{"formula": "KTaxNb1−xO3 (x = 0.75)/SrxPb1−xSnO3 (x = 0.5) heterojunction on a (001) Sr0.5Pb0.5SnO3 substrate", "xc": "a dielectric-dependent hybrid + spin-orbit coupling", "remark": "this method failed a lab check: barrier for electrons", "CBO (second layer − the first layer) [eV]": 0.347}
{"formula": "CdSe/Zn0.75Mg0.25Se0.1875Te0.8125 heterojunction on a (001) GaSb substrate", "xc": "HSE06 + spin-orbit coupling", "CBO (second layer − the first layer) [eV]": 1.17, "VBO (first layer − the second layer) [eV]": -0.567, "calculated band gap of the first layer [eV]": 1.39, "calculated band gap of the second layer [eV]": 1.99}
{"formula": "BaxSr1−xHfO3 (x = 0.5)/PbHfO3 heterojunction on a (001) PbHfO3 substrate", "xc": "a dielectric-dependent hybrid + spin-orbit coupling", "remark": "this method failed a lab check: barrier for electrons", "CBO (second layer − the first layer) [eV]": -1.373}
{"formula": "In0.1875Al0.3125Ga0.5As/InxAl1−xP (x = 0.75) heterojunction on a (001) AlAs0.625Sb0.375 substrate", "xc": "HSE06 + spin-orbit coupling", "CBO (second layer − the first layer) [eV]": 0.162, "VBO (first layer − the second layer) [eV]": 0.439, "calculated band gap of the first layer [eV]": 1.224, "calculated band gap of the second layer [eV]": 1.825}